Simulation summary

Crystal & Symmetry & Theory & Result \\
\hline
trigonal HfWSe2Te2 & P3m1 & rVV10 & cell volume (Z = 1) 155.9 Å³ \\
orthorhombic Cd3Hg3Se2Te4 & C222 & SG4 & unit cell volume 777.7 Å³; number of atoms in the cell 24 \\
rutile NbO2 & P42/mnm & r2SCAN & unit-cell volume 72.58 Å³; number of atoms in the cell 6; volume per atom 12.10 Å³ \\
tetragonal CrH2 (chromium(II) hydride) & I4/mmm & r2SCAN & volume of the unit cell (6 atoms) 40.32 Å³ \\
CaVF7 & Imma & r2SCAN+rVV10 & cell volume (36 atoms) 583.2 Å³ \\
cubic Ni3Ag & Pm-3m & r2SCAN & conventional cell volume 48.65 Å³; number of formula units Z 1 \\
Bi4Ta2O11 & P-1 & r2SCAN & unit cell volume 495.0 Å³; number of formula units Z 2 \\
trigonal RbGaPH & P3m1 & PET-MAD-S 1.6 (machine-learned potential) & cell volume V (Z = 1) 84.52 Å³ \\